DFT (r2SCAN) run on Ca1 Cd1 O3 Te1 V1 in P21, No. 4 (remark: the magnetic order is undecided) finished: highest magnetic moment on any atom = 0.85 μB, saturation magnetisation μ_0M_s = 0.05 T, Fermi-level spin polarization magnitude = 66 %, ferromagnetic stabilization energy relative to the lowest competing magnetic order = -8 meV per magnetic atom